formula	symmetry	system	theory	remark	result	expt.
argyrodite Li6O(PO4)Br	-	-	r²SCAN	-	largest longitudinal e 0.63 C/m²; largest longitudinal d 8.2 pC/N; largest shear d 14.1 pC/N; size of hydrostatic d 0.0 pC/N; largest longitudinal g 90.0 mV m/N; largest thickness coupling k2 4.0 %	-
tetragonal RaEuFe2O5	I4/mmm	-	r²SCAN+U	-	energy of formation -2.4 eV/atom	-
M'-YTaO4	P2/c	-1% (100) biaxial strain	HSE06+BSE	doubtful: the result may have an error that comes from the set-up or the analysis	energy of the lowest bright exciton 5.464 eV	-
orthorhombic Fr3PaTe4	Cmmm	-	r²SCAN+rVV10	-	mean Bader basin volume (Fr) 47.6 Å³; mean Bader basin volume (Pa) 23.2 Å³; mean Bader basin volume (Te) 53.2 Å³	-
orthorhombic ordered ScTe0.2Se0.8	Immm	-	r²SCAN	metallic, and in good metals electrons carry most of the heat	bulk over shear modulus 2.00; longitudinal sound speed 5.15 km/s; transverse sound speed 2.82 km/s; mean sound speed 3.15 km/s; Debye temperature 337 K; minimum lattice thermal conductivity 0.78 W/(m K)	-
cubic V6SiP	Pm-3	-	r²SCAN	-	electrons per atom (filled shells, V 3d) 4.1; band centre from the Fermi level (filled shells, V 3d) -1.55 eV; electrons per atom (filled shells, Si 3p) 3.2; band centre from the Fermi level (filled shells, Si 3p) -3.52 eV; electrons per atom (filled shells, P 3p) 3.8; band centre from the Fermi level (filled shells, P 3p) -4.83 eV	-
orthorhombic La2Pt3Al4Si2	Cmmm	(130)-oriented surface, top layer La, then Al	r²SCAN	-	surface energy 1.3 J/m2	-
Fm-3m LiI(100) on F-43m TmNiSb(110)	-	-	r²SCAN+rVV10 with HSE06 band edges	4f levels left out	valence offset (film less substrate) -3.19 eV; conduction offset (film less substrate) 1.39 eV	-
orthorhombic HoCd3	Cmcm	-	r²SCAN	-	interband ε2 (3 eV) 12; interband ε2 (5 eV) 5.7	-
monoclinic C11H6N2O	P2_1/c	-	r²SCAN+rVV10 shifted to the HSE06 gap	-	refractive index at 589 nm (at 19° from a) 1.61; refractive index at 589 nm (along b) 1.98; refractive index at 589 nm (at 24° from c) 2.00	-
scheelite-type CaWO4	-	Ca(i)	r²SCAN with HSE06 band edges	further charges may be stable	zero phonon line (hole capture at charge +1) 3.86 eV; relaxation energy (hole capture at charge +1) 0.90 eV; emission peak if radiative (hole capture at charge +1) 2.96 eV; emission width at 300 K (hole capture at charge +1) 0.66 eV	-
orthorhombic LaAuZn2Al	Imm2	-	r²SCAN	-	absorption of a small sphere in water (400 to 700 nm) 20 μm²/μm³; absorption of a small sphere in water (700 to 1350 nm) 5.5 μm²/μm³	-
hexagonal ZrPtAl	P-62m	-	r²SCAN	-	absorption of a small sphere in water (400 to 700 nm) 14 μm²/μm³; absorption of a small sphere in water (700 to 1350 nm) 4.7 μm²/μm³	-
hexagonal LiPrSn	P6_3mc	-	r²SCAN	-	shear modulus 40.7 GPa; Young's modulus 96.4 GPa; Poisson ratio 0.19; density 5.72 g/cm³; hydrostatic bulk modulus 50.8 GPa; universal anisotropy index 0.15	-
orthorhombic BeGeN2	Pna2_1	-	DD-RSH-CAM with spin-orbit coupling	-	calculated excess of the least direct gap over the band gap by DD-RSH-CAM 0.00 eV	-
SrHfO3/NaTaO3, (001) orientation, at the in-plane lattice constant of BaTi0.75Ge0.25O3	-	-	a dielectric-dependent hybrid with spin–orbit coupling	-	hole barrier from the first layer into the second -0.232 eV; calculated first layer's gap 6.293 eV; calculated second layer's gap 4.100 eV	-
half-Heusler MnNiSb	F-43m	-	r²SCAN	-	density 7.65 g/cm³; energy above competing phases -120 meV/atom; cohesive energy 3.86 eV/atom; states at Fermi level 0.29 per eV per atom	density 7530 kg/m³, or 7.53 g/cm³ (C1_b half-Heusler)
hexagonal Y3Mg3IrPt2	P-62m	-	r²SCAN	-	bulk modulus 93 GPa	-
Y3Mg3RhCuGa	P-6	-	r²SCAN	-	electrons per atom (filled shells, Y 4d) 2.2; band centre from the Fermi level (filled shells, Y 4d) -1.82 eV; electrons per atom (filled shells, Rh 4d) 8.5; band centre from the Fermi level (filled shells, Rh 4d) -2.40 eV; electrons per atom (filled shells, Cu 3d) 9.8; band centre from the Fermi level (filled shells, Cu 3d) -3.17 eV	-
tetragonal KInGe	P4/nmm	-	r²SCAN	-	mean Bader charge (K) 0.74 e; mean Bader charge (In) 0.21 e; mean Bader charge (Ge) -0.95 e	-
rhombohedral RuRh3	R-3m	-	GGA-PBEsol	-	energy of formation 0.0 eV/atom	-
hexagonal FeInO3	-	(10-10)-oriented surface	r²SCAN+U+rVV10	-	surface ionization energy 5.8 eV	-
monoclinic K2Cu2GeS4	P2/c	-	r²SCAN	-	vibrational free energy (50 K) 31 meV/atom; vibrational free energy (100 K) 26 meV/atom; vibrational free energy (200 K) 5 meV/atom; vibrational free energy (298 K) -27 meV/atom; vibrational free energy (600 K) -168 meV/atom; vibrational free energy (1000 K) -414 meV/atom	-
hexagonal Tb3WO6(BO3)	P6_3	N(O), growth environment most conducive to this defect, lattice site 6c (0.13, 0.62, 0.22)	r²SCAN with HSE06 band edges	-	formation energy with Fermi level at valence band top (charge +3) -1.41 eV; formation energy with Fermi level at valence band top (charge +2) -0.85 eV; formation energy with Fermi level at valence band top (charge +1) 0.87 eV; formation energy with Fermi level at valence band top (charge 0) 2.71 eV; formation energy with Fermi level at valence band top (charge -1) 4.68 eV	-
Hf4SnC3	P63/mmc	-	r²SCAN	-	states at the Fermi level 0.27 per eV per atom	-
Cs3Rb2US6	C2/m	-	r²SCAN+rVV10	-	states at the Fermi level per eV per atom of its element (U 6d) 0.005; states at the Fermi level per eV per atom of its element (U 5f) 0.031; states at the Fermi level per eV per atom of its element (S 3p) 1.56	-
orthorhombic La3Ni3Ga2	Cmcm	-	r²SCAN	-	mean Bader charge (La) 1.15 e; mean Bader charge (Ni) -0.93 e; mean Bader charge (Ga) -0.34 e	-
orthorhombic Sc2GaAl2	Amm2	-	r²SCAN	-	resistivity times mean free path along worst axis 23.1 ×10⁻¹⁶ Ω m²	-
orthorhombic KSr2Cd2Sb3	Pnma	-	r²SCAN+rVV10	-	mean Bader charge (K) 0.76 e; mean Bader charge (Sr) 1.41 e; mean Bader charge (Cd) 0.15 e; mean Bader charge (Sb) -1.29 e	-
orthorhombic MnThTe3	Cmcm	-	r²SCAN+rVV10	-	distance to the next valence band of its spin 0.43 eV	-
trigonal Dy2O2(CN2)	P-3m1	for T = 600 K	r²SCAN	-	median free path (heat carriers) 12 nm; median speed (heat carriers) 2.6 km/s; median lifetime (heat carriers) 4.4 ps	-
trigonal Sr2SeI2	P-3m1	-	DFT-LDA	-	energy of formation -2.1 eV/atom	-